{"formula": "RbReO2F4", "sg": "P-421m", "xc": "r2SCAN+rVV10", "principal EFG component V_zz at the Rb site [×10²¹ V/m²]": -1.54, "asymmetry parameter η of the Rb EFG tensor": 0.47, "magnitude of the Rb quadrupole coupling constant [MHz]": 4.98, "highest nuclear quadrupole resonance frequency of rubidium [MHz]": 2.58, "principal EFG component V_zz at the Re site [×10²¹ V/m²]": 24.3, "asymmetry parameter η of the Re EFG tensor": 0.87}
{"formula": "CuSn(SO4)2", "sg": "P-1", "xc": "r2SCAN+U", "principal EFG component V_zz at the S site [×10²¹ V/m²]": -1.00, "asymmetry parameter η of the S EFG tensor": 0.74, "magnitude of the S quadrupole coupling constant [MHz]": 1.67, "highest nuclear quadrupole resonance frequency of sulfur [MHz]": 0.909}
{"formula": "NaTlCl2", "sg": "R-3m", "xc": "r2SCAN+rVV10", "principal EFG component V_zz at the Na site [×10²¹ V/m²]": 0.197, "asymmetry parameter η of the Na EFG tensor": 0.00, "magnitude of the Na quadrupole coupling constant [MHz]": 0.497, "highest nuclear quadrupole resonance frequency of sodium [MHz]": 0.248, "principal EFG component V_zz at the Tl site [×10²¹ V/m²]": -6.64, "asymmetry parameter η of the Tl EFG tensor": 0.00}
{"formula": "FeIn2SnO6", "sg": "P1", "xc": "r2SCAN+U", "principal EFG component V_zz at the Fe site [×10²¹ V/m²]": 17.6, "asymmetry parameter η of the Fe EFG tensor": 0.08, "principal EFG component V_zz at the Sn site [×10²¹ V/m²]": 3.47, "asymmetry parameter η of the Sn EFG tensor": 0.46}
{"formula": "ordered Zr0.5Ti0.5GeSb", "sg": "P4mm", "xc": "r2SCAN", "principal EFG component V_zz at the Zr site [×10²¹ V/m²]": -0.77, "asymmetry parameter η of the Zr EFG tensor": 0.00, "magnitude of the Zr quadrupole coupling constant [MHz]": 3.27, "highest nuclear quadrupole resonance frequency of zirconium [MHz]": 0.982, "principal EFG component V_zz at the Ti site [×10²¹ V/m²]": -1.96, "asymmetry parameter η of the Ti EFG tensor": 0.00}
{"formula": "Ca12MgCu5", "sg": "Immm", "xc": "r2SCAN", "principal EFG component V_zz at the Mg site [×10²¹ V/m²]": -0.44, "asymmetry parameter η of the Mg EFG tensor": 0.97, "magnitude of the Mg quadrupole coupling constant [MHz]": 2.12, "highest nuclear quadrupole resonance frequency of magnesium [MHz]": 0.563}
{"formula": "Sr2Pd3Ga2", "sg": "C2/m", "xc": "r2SCAN", "principal EFG component V_zz at the Sr site [×10²¹ V/m²]": -6.60, "asymmetry parameter η of the Sr EFG tensor": 0.77, "magnitude of the Sr quadrupole coupling constant [MHz]": 48.7, "highest nuclear quadrupole resonance frequency of strontium [MHz]": 7.71, "principal EFG component V_zz at the Ga site [×10²¹ V/m²]": 6.22, "asymmetry parameter η of the Ga EFG tensor": 0.12}
{"formula": "PdC6N2H18Cl2", "sg": "C2/m", "xc": "r2SCAN+rVV10", "principal EFG component V_zz at the N site [×10²¹ V/m²]": -3.82, "asymmetry parameter η of the N EFG tensor": 0.65, "magnitude of the N quadrupole coupling constant [MHz]": 1.89, "highest nuclear quadrupole resonance frequency of nitrogen [MHz]": 1.72, "principal EFG component V_zz at the Cl site [×10²¹ V/m²]": 15.4, "asymmetry parameter η of the Cl EFG tensor": 0.22}
{"formula": "Mg3Rh4Sn", "sg": "R-3m", "xc": "r2SCAN", "principal EFG component V_zz at the Sn site [×10²¹ V/m²]": -1.17, "asymmetry parameter η of the Sn EFG tensor": 0.00}
{"formula": "Ba3CaPt2O9", "sg": "C2/c", "xc": "r2SCAN", "principal EFG component V_zz at the Ca site [×10²¹ V/m²]": -0.29, "asymmetry parameter η of the Ca EFG tensor": 0.62, "magnitude of the Ca quadrupole coupling constant [MHz]": 0.290, "highest nuclear quadrupole resonance frequency of calcium [MHz]": 0.060}
{"formula": "SrEuTcH6", "sg": "F-43m", "xc": "r2SCAN", "principal EFG component V_zz at the H site [×10²¹ V/m²]": 0.74, "asymmetry parameter η of the H EFG tensor": 0.18, "magnitude of the H quadrupole coupling constant [MHz]": 0.051, "highest nuclear quadrupole resonance frequency of hydrogen [MHz]": 0.041}
{"formula": "V2MnFe", "sg": "P4/mmm", "xc": "r2SCAN", "principal EFG component V_zz at the V site [×10²¹ V/m²]": -0.02, "principal EFG component V_zz at the Mn site [×10²¹ V/m²]": 0.21, "asymmetry parameter η of the Mn EFG tensor": 0.00, "magnitude of the Mn quadrupole coupling constant [MHz]": 1.67, "highest nuclear quadrupole resonance frequency of manganese [MHz]": 0.501, "principal EFG component V_zz at the Fe site [×10²¹ V/m²]": -0.13}